Computed values

crystal  space group  system  method  remark  result
Hf<sub>2</sub>Zr<sub>2</sub>NbS<sub>10</sub>  P3m1, No. 156  +1% (0001) biaxial strain, out-of-plane dimension fixed  rev-vdW-DF2  -  calculated band gap 0.00 eV
PbCdSiS<sub>4</sub>  P2<sub>1</sub>2<sub>1</sub>2<sub>1</sub>, No. 19  -  r2SCAN+rVV10  -  ΔH<sub>f</sub> -0.76 eV atom⁻¹
PuPt<sub>5</sub>  F-43m, No. 216  -  DFT (r2SCAN)  -  electronic DOS at the Fermi energy 0.85 per eV per atom
Cs<sub>4</sub>BiSb<sub>3</sub>N<sub>4</sub>  Cm, No. 8  -  hybrid DFT (HSE06)  doubtful: it relaxed to a cell whose proportions differ from the given one's by over 8%  ΔH<sub>f</sub> -0.22 eV atom⁻¹
Tl<sub>4</sub>SnSe<sub>3</sub>  I4/mcm, No. 140  -  r2SCAN+rVV10  metallic, and in good metals electrons carry most of the heat  B/G ratio 2.14; v<sub>l</sub> 2.71 km/s; speed of sound (transverse waves) 1.45 km/s; average sound velocity 1.62 km/s; Debye temperature (Θ<sub>D</sub>) 159 K; κ<sub>min</sub> 0.34 W/mK
Ba<sub>2</sub>SiO<sub>3</sub>(CN<sub>2</sub>)  R-3c, No. 167  spin-unpolarized  PBE0  -  ΔH<sub>f</sub> -2.12 eV atom⁻¹
ScZr3Ru4  Im-3m  -  DFT (r2SCAN)  -  bulk modulus B 186 GPa
CsCl-type ammonium chloride  P-43m, No. 215  -  revPBE  -  C<sub>33</sub> 36.9 GPa; C<sub>44</sub> 4.0 GPa; C<sub>66</sub> 4.0 GPa